Calculated properties

MnFe₆Ga intermetallic in P6̄m2, No. 187; r2SCAN meta-GGA; total spin moment 10.2 μB per formula unit
strontium aluminum osmium oxide (Sr₂AlOsO₆) in Cmmm, No. 65; r2SCAN meta-GGA; magnetic moment per formula unit 2.6 μB
La₄Ni₂CdSn intermetallic in Pmc2₁, No. 26; r2SCAN meta-GGA; magnetic moment 0.00 μB per formula unit
Ti7In3 in C2/m; r2SCAN meta-GGA; magnetic moment 0.00 μB/formula unit
CrGeO₃ in R3̄, No. 148; LAK; total spin moment 0.00 μB per formula unit
zirconium vanadium sulfide (ZrVS₄) in P6̄m2, No. 187; DFT-LDA; total spin moment per formula unit 0.48 μB
KSr₂ZrCu₃Zn in P3m1, No. 156; r2SCAN+rVV10; total spin moment 0.00 μB/formula unit
barium niobium oxide (BaNb₂O₆) in P6₃/m, No. 176; r2SCAN meta-GGA; net moment per formula unit 0.00 μB
Rh₂IrPt intermetallic in P3̄m1, No. 164; r2SCAN meta-GGA; net magnetic moment 0.00 μB per formula unit
InFePBr in P4mm, No. 99; r2SCAN meta-GGA (remark: another spin order may be lower); net magnetic moment 2.72 μB per formula unit
tin vanadium sulfide (SnV₃S₆) in P6₃22, No. 182; r2SCAN meta-GGA; magnetic moment per formula unit 0.00 μB
SrMgSi in P4/nmm; r2SCAN meta-GGA; net magnetic moment 0.00 μB per formula unit
MnFeGa intermetallic in P6₃/mmc, No. 194; r2SCAN meta-GGA; total spin moment per formula unit 5.99 μB
PuNi2Si2 in I4/mmm; r2SCAN meta-GGA; net moment 0.00 μB per formula unit
antiperovskite Mn₃RhN; r2SCAN meta-GGA; net magnetic moment per formula unit 0.00 μB
Ti₂Mn₂Co₂GaAl in P4̄m2, No. 115; HSE06 hybrid DFT (remark: another spin order may be lower); net magnetic moment 9.76 μB/formula unit